Simulation summary

Task: estimate the r²SCAN+rVV10 result for cubic AmInCs₂I₆ [Fm3̄m].
Answer: energy above hull (E_hull) 56 meV/atom, cohesion energy 2.91 eV/atom, total DOS at the Fermi energy 0.42 per eV per atom, γ_band 9.9 mJ/(mol K²), theoretical density 4.78 g/cc and heat of formation with spin-orbit effects included -1.339 eV/atom

Task: estimate the r²SCAN result for tetragonal CoNb₈ [I4/mmm].
Answer: energy above hull (E_hull) 21 meV/atom, cohesion energy 6.25 eV/atom, total DOS at the Fermi energy 0.89 per eV per atom, γ_band 18.99 mJ/(mol K²) and theoretical density 8.59 g/cc

Q: What does r²SCAN give for tetragonal CuLaAs₂ [P4/nmm]?
A: The energy above hull (E_hull) is 6 meV/atom, the cohesion energy is 4.38 eV/atom, the total DOS at the Fermi energy is 0.23 per eV per atom, the γ_band is 2.16 mJ/(mol K²) and the theoretical density is 7.00 g/cc.

Task: estimate the r²SCAN+rVV10 result for hexagonal BiPtBa [P6₃/mmc].
Answer: energy above hull (E_hull) 22 meV/atom, cohesion energy 4.48 eV/atom, total DOS at the Fermi energy 0.83 per eV per atom, γ_band 5.88 mJ/(mol K²), theoretical density 9.71 g/cc and heat of formation with spin-orbit effects included -0.799 eV/atom

Task: estimate the r²SCAN result for rhombohedral Sc₈AsP₃Te₃ [R3̄m].
Answer: energy above hull (E_hull) 82 meV/atom, cohesion energy 4.90 eV/atom, total DOS at the Fermi energy 0.50 per eV per atom, γ_band 17.7 mJ/(mol K²), theoretical density 4.42 g/cc and heat of formation with spin-orbit effects included -1.428 eV/atom

Task: estimate the r²SCAN result for cubic Cr₈La₂₀C₁₂Te₇ [Fm3̄m].
Answer: energy above hull (E_hull) 0.0 meV/atom, cohesion energy 5.33 eV/atom, total DOS at the Fermi energy 0.40 per eV per atom, γ_band 43.7 mJ/(mol K²), theoretical density 6.26 g/cc and heat of formation with spin-orbit effects included -0.780 eV/atom

Q: What does r²SCAN give for CrCoP2 [Pmc21]?
A: The energy above hull (E_hull) is 33 meV/atom, the cohesion energy is 4.26 eV/atom, the total DOS at the Fermi energy is 0.37 per eV per atom, the γ_band is 3.48 mJ/(mol K²) and the theoretical density is 5.99 g/cc.

Task: estimate the r²SCAN+rVV10 result for Nb2PtSe4S2 [C2/m].
Answer: energy above hull (E_hull) 21 meV/atom, cohesion energy 4.95 eV/atom, total DOS at the Fermi energy 0.14 per eV per atom, γ_band 3.06 mJ/(mol K²), theoretical density 6.63 g/cc and heat of formation with spin-orbit effects included -0.872 eV/atom

Q: What does r²SCAN give for rhombohedral Eu₃SbO₆ [R3̄]?
A: The energy above hull (E_hull) is 2 meV/atom, the cohesion energy is 5.40 eV/atom, the total DOS at the Fermi energy is 1.20 per eV per atom, the γ_band is 28.3 mJ/(mol K²), the theoretical density is 7.14 g/cc and the heat of formation with spin-orbit effects included is -2.792 eV/atom.

Q: What does r²SCAN give for SrMgZn2 [Pnma]?
A: The energy above hull (E_hull) is 13 meV/atom, the cohesion energy is 1.80 eV/atom, the total DOS at the Fermi energy is 0.59 per eV per atom, the γ_band is 5.60 mJ/(mol K²) and the theoretical density is 4.07 g/cc.

Task: estimate the r²SCAN result for orthorhombic MoUB₄ [Pbam].
Answer: energy above hull (E_hull) 5 meV/atom, total DOS at the Fermi energy 0.45 per eV per atom, γ_band 6.30 mJ/(mol K²), theoretical density 9.89 g/cc and heat of formation with spin-orbit effects included -0.598 eV/atom

Task: estimate the r²SCAN+rVV10 result for tetragonal Bi₂Ba₇AsO₂ [I4/mmm].
Answer: energy above hull (E_hull) 51 meV/atom, cohesion energy 4.18 eV/atom, total DOS at the Fermi energy 0.38 per eV per atom, γ_band 10.8 mJ/(mol K²), theoretical density 6.12 g/cc and heat of formation with spin-orbit effects included -1.716 eV/atom

Task: estimate the r²SCAN+U result for monoclinic PtNi₃O₆ [P2₁/c].
Answer: energy above hull (E_hull) 102 meV/atom, total DOS at the Fermi energy 0.31 per eV per atom, γ_band 7.3 mJ/(mol K²), theoretical density 7.85 g/cc and heat of formation with spin-orbit effects included -0.875 eV/atom

Q: What does r²SCAN give for hexagonal GaIr₄La [P6/mmm]?
A: The energy above hull (E_hull) is 4 meV/atom, the cohesion energy is 6.45 eV/atom, the total DOS at the Fermi energy is 0.60 per eV per atom, the γ_band is 8.46 mJ/(mol K²), the theoretical density is 15.27 g/cc and the heat of formation with spin-orbit effects included is -0.570 eV/atom.

Q: What does r²SCAN+rVV10 give for AgSn2Bi [R-3m]?
A: The energy above hull (E_hull) is 157 meV/atom, the cohesion energy is 3.01 eV/atom, the total DOS at the Fermi energy is 0.47 per eV per atom, the γ_band is 4.40 mJ/(mol K²), the theoretical density is 8.87 g/cc and the heat of formation with spin-orbit effects included is 0.163 eV/atom.

Q: What does r²SCAN give for YSc5Au6 [Immm]?
A: The energy above hull (E_hull) is 19 meV/atom, the cohesion energy is 4.59 eV/atom, the total DOS at the Fermi energy is 0.63 per eV per atom, the γ_band is 18.0 mJ/(mol K²), the theoretical density is 10.36 g/cc and the heat of formation with spin-orbit effects included is -0.890 eV/atom.

Task: estimate the r²SCAN result for monoclinic Zn₃Pt₂Mg₂ [C2/m].
Answer: energy above hull (E_hull) 48 meV/atom, cohesion energy 3.30 eV/atom, total DOS at the Fermi energy 0.22 per eV per atom, γ_band 3.64 mJ/(mol K²), theoretical density 10 g/cc and heat of formation with spin-orbit effects included -0.538 eV/atom

Q: What does r²SCAN give for monoclinic IrHf₂Ge₂ [C2/m]?
A: The energy above hull (E_hull) is 42 meV/atom, the cohesion energy is 6.29 eV/atom, the total DOS at the Fermi energy is 0.44 per eV per atom, the γ_band is 5.15 mJ/(mol K²), the theoretical density is 13.07 g/cc and the heat of formation with spin-orbit effects included is -0.771 eV/atom.

Q: What does r²SCAN give for tetragonal Zn₃Ag₅Ba₂ [P4̄m2]?
A: The energy above hull (E_hull) is 53 meV/atom, the cohesion energy is 2.47 eV/atom, the total DOS at the Fermi energy is 0.35 per eV per atom, the γ_band is 8.2 mJ/(mol K²) and the theoretical density is 7.11 g/cc.

Q: What does r²SCAN give for orthorhombic Ru₂HoSiC [Cmcm]?
A: The energy above hull (E_hull) is 0.0 meV/atom, the total DOS at the Fermi energy is 0.44 per eV per atom, the γ_band is 5.15 mJ/(mol K²) and the theoretical density is 9.14 g/cc.

Task: estimate the r²SCAN result for rhombohedral RuZr₃S₆ [R3̄].
Answer: energy above hull (E_hull) 67 meV/atom, cohesion energy 5.66 eV/atom, total DOS at the Fermi energy 0.44 per eV per atom, γ_band 10.4 mJ/(mol K²) and theoretical density 4.84 g/cc

Task: estimate the r²SCAN+rVV10 result for monoclinic BiAuSb₂ [C2/m].
Answer: energy above hull (E_hull) 53 meV/atom, cohesion energy 2.98 eV/atom, total DOS at the Fermi energy 0.40 per eV per atom, γ_band 3.76 mJ/(mol K²), theoretical density 10.05 g/cc and heat of formation with spin-orbit effects included 0.002 eV/atom

In experiments on CaFe2As2 (I4/mmm), the Sommerfeld coefficient is 5.4 mJ/(mol K²) (single crystal, relaxation calorimetry).
Q: What does r²SCAN give for CaFe2As2 [I4/mmm]?
A: The energy above hull (E_hull) is 7 meV/atom, the cohesion energy is 4.01 eV/atom, the total DOS at the Fermi energy is 0.11 per eV per atom, the γ_band is 1.30 mJ/(mol K²) and the theoretical density is 5.39 g/cc.

Task: estimate the r²SCAN+rVV10 result for Sr2SbO2Te2 [C2/m].
Answer: energy above hull (E_hull) 106 meV/atom, cohesion energy 4.31 eV/atom, total DOS at the Fermi energy 0.19 per eV per atom, γ_band 3.08 mJ/(mol K²), theoretical density 5.63 g/cc and heat of formation with spin-orbit effects included -1.819 eV/atom

Q: What does r²SCAN give for tetragonal AgPd₁₅Fe₄ [P4/mmm]?
A: The energy above hull (E_hull) is 15 meV/atom, the cohesion energy is 4.29 eV/atom, the total DOS at the Fermi energy is 0.61 per eV per atom, the γ_band is 28.6 mJ/(mol K²) and the theoretical density is 10.96 g/cc.

Task: estimate the r²SCAN result for orthorhombic V₂TiSi₆ [C222].
Answer: energy above hull (E_hull) 13 meV/atom, cohesion energy 5.15 eV/atom, total DOS at the Fermi energy 0.32 per eV per atom, γ_band 6.84 mJ/(mol K²) and theoretical density 4.53 g/cc

Q: What does r²SCAN give for tetragonal CuPt₃Zr₂Si₄ [P4̄m2]?
A: The energy above hull (E_hull) is 9 meV/atom, the cohesion energy is 5.99 eV/atom, the total DOS at the Fermi energy is 0.29 per eV per atom, the γ_band is 6.9 mJ/(mol K²), the theoretical density is 9.95 g/cc and the heat of formation with spin-orbit effects included is -0.887 eV/atom.

Q: What does r²SCAN give for rhombohedral Fe₈Zr₃Mg [R3m]?
A: The energy above hull (E_hull) is 27 meV/atom, the cohesion energy is 4.80 eV/atom, the total DOS at the Fermi energy is 0.49 per eV per atom, the γ_band is 13.9 mJ/(mol K²) and the theoretical density is 7.06 g/cc.

Q: What does r²SCAN give for orthorhombic Mn₄Sc₃Ge₄ [Immm]?
A: The energy above hull (E_hull) is 10 meV/atom, the cohesion energy is 4.27 eV/atom, the total DOS at the Fermi energy is 0.71 per eV per atom, the γ_band is 18.5 mJ/(mol K²) and the theoretical density is 5.71 g/cc.

Q: What does r²SCAN give for rhombohedral Zn₁₇TiZr [R3m]?
A: The energy above hull (E_hull) is 25 meV/atom, the cohesion energy is 1.99 eV/atom, the total DOS at the Fermi energy is 0.30 per eV per atom, the γ_band is 13.3 mJ/(mol K²) and the theoretical density is 7.50 g/cc.

Task: estimate the r²SCAN result for tetragonal Rh₂Y₅Te [I4/mcm].
Answer: energy above hull (E_hull) 36 meV/atom, cohesion energy 5.08 eV/atom, total DOS at the Fermi energy 0.90 per eV per atom, γ_band 16.96 mJ/(mol K²), theoretical density 6.36 g/cc and heat of formation with spin-orbit effects included -0.862 eV/atom

Task: estimate the r²SCAN result for orthorhombic Al₆Co₅Li [Cmmm].
Answer: energy above hull (E_hull) 35 meV/atom, cohesion energy 4.34 eV/atom, total DOS at the Fermi energy 0.34 per eV per atom, γ_band 9.6 mJ/(mol K²) and theoretical density 5.50 g/cc